r²SCAN run on Co3Fe4Ni (space group P4/mmm), (421)-oriented surface finished: work function = 4.2 eV
r2SCAN shifted to the HSE06 gap run on BiLaO8V2 (space group I-4m2) finished: onset of direct absorption at 1 per μm = 4.71 eV, calculated onset above band gap = 0.25 eV, onset of direct absorption at 10 per μm = 4.75 eV, direct absorption at 589 nm = 0.00 per μm, efficiency of an ideal solar cell 0.5 μm thick by direct absorption = 0.0 %
r²SCAN run on Ru5Ir (space group Cm) finished: states at Fermi level with spin-orbit coupling = 0.76 per eV per atom, cohesive energy with spin-orbit coupling = 6.18 eV/atom
r2SCAN+U run on CrMgO8P2Sr (space group P-1), at 300 K finished: median free path (heat carriers) = 14 nm, median speed (heat carriers) = 3.1 km/s
r2SCAN+rVV10 run on C14H8Cl2O2 (space group P2/c) finished: shear modulus = 5.7 GPa, Young's modulus = 14.9 GPa, Poisson ratio = 0.31, density = 1.65 g/cm³, hydrostatic bulk modulus = 11.9 GPa, universal anisotropy index = 1.1
r2SCAN+rVV10 with HSE06 band edges run on monolayer GaS on ZrTe2 (remark: this method failed a lab check: a barrier's change between two contacts, against spectra) finished: electron barrier = 1.404 eV, hole barrier = 1.87 eV
r²SCAN run on As2O7Pd2 (space group C2/c) finished: electrons per atom (filled shells, O 2p) = 4.9, band centre from the valence band top (filled shells, O 2p) = -4.29 eV
r2SCAN+rVV10 run on WSTe/palladium diselenide bilayer finished: binding energy = 16.43 meV/Å², spacing = 3.531 Å, interface dipole = -0.172 eV
r²SCAN run on CuF6Y (space group R-3) finished: mean on site force constant (Y) = 245 N/m, mean on site force constant (Cu) = 416 N/m, mean on site force constant (F) = 122 N/m
PBEsol run on Bi2C6Cs2Te2Zr9 (space group R-3) finished: shear modulus = 28 GPa, Young's modulus = 69 GPa
r2SCAN+rVV10 run on As3BiTe4Y8 (space group R-3m) finished: reflectance (450 nm) = 30 %, reflectance (550 nm) = 27 %, reflectance (633 nm) = 25 %, reflectance (650 nm) = 25 %
MACE-MPA-0 (machine-learned potential) run on AsC2SeZr4 (space group P-6m2) finished: elastic constant C44 = 96.90 GPa, Poisson's ratio (Hill average) = 0.260, longitudinal speed of sound in a polycrystal = 6.207 km/s, transverse speed of sound in a polycrystal = 3.534 km/s, elastic Debye temperature = 458.6 K
r2SCAN+rVV10 run on Au2Cl9CuRb3 (space group P-3m1) finished: nearest neighbours (Cu–Cl) = 2.41 Å, nearest neighbours (Au–Cl) = 2.52 Å, nearest neighbours (Rb–Cl) = 3.49 Å
r²SCAN run on GaMnPd2 (space group I4/mmm) finished: formation energy = -0.6 eV/atom [experimental value: GaMnPd2 (L21, Fm-3m): formation enthalpy = -218 kJ/mol]
r2SCAN+rVV10 run on Fm-3m tantalum carbide (100)/P212121 silver metasilicate (001) (remark: this method failed a lab check: work of separation) finished: work of separation = 1.99 J/m²
r²SCAN run on Cu2HgS3SeSi (space group Cm) finished: bulk modulus = 76 GPa